DFT results

r2SCAN run on orthorhombic Ca2Pd4Zn3 in Cmce, orthorhombic finished: convex hull distance ΔE_hull = 5 meV atom⁻¹, cohesive energy (E_coh) = 3.44 eV per atom, total DOS at the Fermi energy = 0.31 per eV per atom, band value of the electronic specific heat coefficient = 6.57 mJ/(mol K²), crystal density = 7.33 g cm⁻³
PBEsol+DMFT run on NiBiTe in P3m1 finished: electronic specific-heat coefficient γ = 3.117 mJ/(mol K²)
PBEsol+DMFT run on orthorhombic Hf4Fe4Cu2Rh2AlIn3 in Fmm2, orthorhombic, -0.5% biaxial strain in the (001) plane finished: electronic specific-heat coefficient γ = 41.42 mJ/(mol K²)
r2SCAN run on tetragonal SrMg6Sn2 in P4/mmm, tetragonal finished: convex hull distance ΔE_hull = 49 meV atom⁻¹, cohesive energy (E_coh) = 2.33 eV per atom, total DOS at the Fermi energy = 0.30 per eV per atom, band value of the electronic specific heat coefficient = 6.30 mJ/(mol K²), crystal density = 3.37 g cm⁻³, E_form (SOC) = -0.262 eV per atom
r2SCAN run on orthorhombic Fe2Pd6Sb in Fmmm, orthorhombic finished: convex hull distance ΔE_hull = 47 meV atom⁻¹, cohesive energy (E_coh) = 4.28 eV per atom, total DOS at the Fermi energy = 0.39 per eV per atom, band value of the electronic specific heat coefficient = 8.28 mJ/(mol K²), crystal density = 10.59 g cm⁻³, E_form (SOC) = -0.221 eV per atom
r2SCAN run on orthorhombic VMnFe14 in Cmmm, orthorhombic finished: convex hull distance ΔE_hull = 32 meV atom⁻¹, cohesive energy (E_coh) = 4.58 eV per atom, total DOS at the Fermi energy = 0.64 per eV per atom, band value of the electronic specific heat coefficient = 24.2 mJ/(mol K²), crystal density = 7.71 g cm⁻³
r2SCAN run on Nb2V4Mo3 in C2/m finished: convex hull distance ΔE_hull = 64 meV atom⁻¹, cohesive energy (E_coh) = 5.43 eV per atom, total DOS at the Fermi energy = 1.00 per eV per atom, band value of the electronic specific heat coefficient = 21.15 mJ/(mol K²), crystal density = 8.27 g cm⁻³
PBEsol+DMFT run on rhombohedral Al2HfVN4 in R3m, rhombohedral finished: electronic specific-heat coefficient γ = 6.272 mJ/(mol K²)
PBEsol+DMFT run on cubic TiIrCoIn in F-43m, cubic finished: electronic specific-heat coefficient γ = 28.892 mJ/(mol K²)
PBEsol+DMFT run on tetragonal Zr2NbAu in P4/mmm, tetragonal finished: electronic specific-heat coefficient γ = 10.148 mJ/(mol K²)
r2SCAN run on rhombohedral Sc4MgIr3 in R-3m, rhombohedral finished: convex hull distance ΔE_hull = 0.0 meV atom⁻¹, cohesive energy (E_coh) = 5.81 eV per atom, total DOS at the Fermi energy = 0.32 per eV per atom, band value of the electronic specific heat coefficient = 5.92 mJ/(mol K²), crystal density = 9.29 g cm⁻³, E_form (SOC) = -0.896 eV per atom
r2SCAN, harmonic run on hexagonal Rh3Sn in P6_3/mmc, hexagonal finished: r2SCAN phonon entropy Sph(298 K) = 140.0 J/(mol K), highest Γ-point phonon frequency without LO-TO splitting (r2SCAN) = 239 cm-1, largest imaginary phonon frequency (r2SCAN, given as negative, 0 if none) = 0 cm-1, lowest Γ-point optical phonon frequency (r2SCAN, negative if imaginary) = 63 cm-1, mode-averaged phonon frequency ω_avg from the r2SCAN meta-GGA = 151 cm-1, zero-point energy EZP from r2SCAN phonons = 28.0 meV atom⁻¹
PBEsol+DMFT run on rhombohedral vanadium monoxide (VO) in R-3m, rhombohedral finished: electronic specific-heat coefficient γ = 6.266 mJ/(mol K²)
r2SCAN run on orthorhombic La7Sn3C2 in Cmmm, orthorhombic finished: convex hull distance ΔE_hull = 48 meV atom⁻¹, cohesive energy (E_coh) = 5.01 eV per atom, total DOS at the Fermi energy = 0.56 per eV per atom, band value of the electronic specific heat coefficient = 15.7 mJ/(mol K²), crystal density = 6.45 g cm⁻³, E_form (SOC) = -0.638 eV per atom
PBEsol+DMFT run on rhombohedral Ni3Cu2 in R-3m, rhombohedral finished: electronic specific-heat coefficient γ = 62.55 mJ/(mol K²)
PET-OMAD-S (machine-learned potential) run on fluorite-type Al2Cu finished: lowest q = 0 optical phonon frequency ν_opt (minus sign if imaginary) = 260.1 cm-1, mean linear expansion coefficient α at room temperature = 12.38 ×10⁻⁶ K⁻¹, average Grüneisen parameter at room temperature = 1.543, heat capacity at room temperature under constant pressure = 68.58 J/(mol K), entropy (298.15 K) = 76.80 J/(mol K); vs experiment: Al2Cu (I4/mcm): linear thermal expansion coefficient 16.1 10⁻⁶/K, heat capacity 73.56 J/(mol K) (290 to 373 K, mean over 17-100 C)
r2SCAN+rVV10 run on monoclinic FeVTe4 in C2/m, monoclinic finished: convex hull distance ΔE_hull = 89 meV atom⁻¹, cohesive energy (E_coh) = 3.55 eV per atom, total DOS at the Fermi energy = 0.50 per eV per atom, band value of the electronic specific heat coefficient = 7.02 mJ/(mol K²), crystal density = 6.59 g cm⁻³, E_form (SOC) = -0.236 eV per atom
r2SCAN run on tetragonal SrY2Ag in P4mm, tetragonal finished: convex hull distance ΔE_hull = 85 meV atom⁻¹, cohesive energy (E_coh) = 3.31 eV per atom, total DOS at the Fermi energy = 0.49 per eV per atom, band value of the electronic specific heat coefficient = 4.64 mJ/(mol K²), crystal density = 4.76 g cm⁻³
r2SCAN run on tetragonal Sc5HfIn4 in P4/mmm, tetragonal finished: convex hull distance ΔE_hull = 39 meV atom⁻¹, cohesive energy (E_coh) = 4.05 eV per atom, total DOS at the Fermi energy = 0.57 per eV per atom, band value of the electronic specific heat coefficient = 13.4 mJ/(mol K²), crystal density = 6.37 g cm⁻³, E_form (SOC) = -0.442 eV per atom
r2SCAN+U, harmonic, at constant volume run on triclinic AlTiBO5 in P-1, triclinic finished: phonon heat capacity at 298 K in the harmonic approximation (r2SCAN+U) = 123.2 J/(mol K)
r2SCAN+rVV10 run on 1T-VSeS in P3m1, trigonal finished: convex hull distance ΔE_hull = 40 meV atom⁻¹, cohesive energy (E_coh) = 4.52 eV per atom, total DOS at the Fermi energy = 0.31 per eV per atom, band value of the electronic specific heat coefficient = 2.22 mJ/(mol K²), crystal density = 4.70 g cm⁻³
r2SCAN+rVV10 run on CdIn2SnAs4 in I-42m finished: 300 K volume = 28.20 Å³ per atom, ρ(300 K) = 5.60 g cm⁻³, B_static = 59 GPa, inverse compressibility at 0 K = 58 GPa, inverse compressibility at room temperature = 58 GPa, isobaric heat capacity at room temperature = 190.4 J/(mol K)
PBEsol+DMFT run on orthorhombic ZrTiN2 in Pmmn, orthorhombic finished: electronic specific-heat coefficient γ = 4.060 mJ/(mol K²)
PBEsol+DMFT run on rhombohedral Rh2PtCoAl4 in R-3m, rhombohedral finished: electronic specific-heat coefficient γ = 31.384 mJ/(mol K²)
PBEsol+DMFT run on cubic vanadium (V) in Fd-3m, cubic finished: electronic specific-heat coefficient γ = 4.454 mJ/(mol K²); vs experiment: V (Im-3m): Sommerfeld coefficient 9.3 mJ/(mol K²) (low-temperature heat capacity)
r2SCAN run on monoclinic Ca5Ni2 in C2/c, monoclinic finished: convex hull distance ΔE_hull = 59 meV atom⁻¹, cohesive energy (E_coh) = 2.83 eV per atom, total DOS at the Fermi energy = 0.59 per eV per atom, band value of the electronic specific heat coefficient = 9.80 mJ/(mol K²), crystal density = 2.63 g cm⁻³
PBEsol run on trigonal Ba2MgH6 in P-3m1, trigonal finished: lowest q = 0 optical phonon frequency ν_opt (minus sign if imaginary) = 102.4 cm-1, mean linear expansion coefficient α at room temperature = 16.23 ×10⁻⁶ K⁻¹, linear thermal expansion coefficient perpendicular to the c axis at room temperature = 19.17 ×10⁻⁶ K⁻¹, CTE ∥ c at room temperature = 10.34 ×10⁻⁶ K⁻¹, average Grüneisen parameter at room temperature = 1.235, heat capacity at room temperature under constant pressure = 124.83 J/(mol K)
r2SCAN run on monoclinic BaPd3Si2 in C2/m, monoclinic finished: convex hull distance ΔE_hull = 60 meV atom⁻¹, cohesive energy (E_coh) = 4.64 eV per atom, total DOS at the Fermi energy = 0.43 per eV per atom, band value of the electronic specific heat coefficient = 6.06 mJ/(mol K²), crystal density = 7.44 g cm⁻³
r2SCAN run on MgTaCo4 in F-43m finished: convex hull distance ΔE_hull = 46 meV atom⁻¹, cohesive energy (E_coh) = 4.79 eV per atom, total DOS at the Fermi energy = 0.99 per eV per atom, band value of the electronic specific heat coefficient = 13.98 mJ/(mol K²), crystal density = 9.59 g cm⁻³, E_form (SOC) = -0.025 eV per atom
PBEsol+DMFT run on hexagonal Ti2TaCu6 in P6/mmm, hexagonal, at 4.5 GPa finished: electronic specific-heat coefficient γ = 10.332 mJ/(mol K²)
r2SCAN, quasi-harmonic to first order, at constant pressure, with the electrons' part, if any run on rhombohedral Mg3MoO6 in R3, rhombohedral finished: CP (r²SCAN, T = 300 K) = 187 J/(mol K)
r2SCAN run on tetragonal URu2Si2 in I4/mmm, tetragonal finished: convex hull distance ΔE_hull = 0.0 meV atom⁻¹, cohesive energy (E_coh) = 6.31 eV per atom, total DOS at the Fermi energy = 0.49 per eV per atom, band value of the electronic specific heat coefficient = 5.75 mJ/(mol K²), crystal density = 9.95 g cm⁻³, E_form (SOC) = -0.836 eV per atom; vs experiment: Sommerfeld coefficient 180 mJ/(mol K²), density 10.1 g/cm³ (body-centred tetragonal)